Calculated properties

formula  symmetry  system  method  remark  result
Mg3BiN  Pm-3m  Bi on N's site  r2SCAN with HSE06 band edges  -  number of unpaired electrons per defect of charge +1 1; number of unpaired electrons per defect of charge 0 0.00
BaP8  P-1  P vacancy, site 2i at 0.1 0.38 0.67  r2SCAN with HSE06 band edges  further charges may be stable  number of unpaired electrons per defect of charge +1 0.00; number of unpaired electrons per defect of charge 0 1; number of unpaired electrons per defect of charge -1 0.00